Simulation summary

SnP2O7 [R-3]
functional: DFT (r2SCAN)
remark: the crystal is unstable
O2 release energy: 6.28 eV per molecule